Computed values

anisotropic Eliashberg theory in r²SCAN gives tetragonal W5Re3 in #115 an anisotropic Eliashberg Tc (r2SCAN) of 13.5 K.